Calculated properties

According to r2SCAN, AuGaCr4S8 in F-43m (at 300 K) has a phonon frequency at which cumulative κ_lat reaches 50% of the total of 46 1/cm and a phonon frequency at which cumulative κ_lat reaches 90% of the total of 187 1/cm.

According to r2SCAN, Cu₃(AsO₄)₂ (copper arsenate) in #2 (at 300 K) has a phonon frequency at which cumulative κ_lat reaches 50% of the total of 61 1/cm and a phonon frequency at which cumulative κ_lat reaches 90% of the total of 173 1/cm.

At the r2SCAN level, BiCu₃Se₄ in #31 (at 300 K) shows a phonon frequency at which cumulative κ_lat reaches 50% of the total of 30 1/cm and a phonon frequency at which cumulative κ_lat reaches 90% of the total of 99 1/cm.

At the r2SCAN level, Ba₄PtO₆ in #167 (at 600 K) shows a phonon frequency at which cumulative κ_lat reaches 50% of the total of 46 1/cm and a phonon frequency at which cumulative κ_lat reaches 90% of the total of 168 1/cm.

According to r2SCAN, TiCu₂ in #63 (at 300 K) has a phonon frequency at which cumulative κ_lat reaches 50% of the total of 98 1/cm and a phonon frequency at which cumulative κ_lat reaches 90% of the total of 180 1/cm.

According to r2SCAN+U, MnFe₂F₆ in #136 (at 300 K) has a phonon frequency at which cumulative κ_lat reaches 50% of the total of 73 1/cm and a phonon frequency at which cumulative κ_lat reaches 90% of the total of 187 1/cm.

At the r2SCAN level, spinel zinc indate (at 600 K) shows a phonon frequency at which cumulative κ_lat reaches 50% of the total of 53 1/cm and a phonon frequency at which cumulative κ_lat reaches 90% of the total of 136 1/cm.

According to r2SCAN, SrGa2P2 in R-3m (at 300 K) has a phonon frequency at which cumulative κ_lat reaches 50% of the total of 76 1/cm and a phonon frequency at which cumulative κ_lat reaches 90% of the total of 134 1/cm.